Compound & Symmetry & Method & Elastic shear modulus [GPa] & Young's modulus E [GPa] & Poisson's ratio & Density [g cm⁻³] & K [GPa] & Elastic anisotropy (universal index) \\
\hline
Zr$_{3}$Ru$_{2}$Au & P4/mmm & r2SCAN & 56.8 & 153 & 0.35 & 10.2 & 171 & 0.31 \\
MgZn2-type CaCd$_{2}$ & - & r2SCAN & 27.8 & 69.6 & 0.25 & 5.89 & 46.6 & 0.06 \\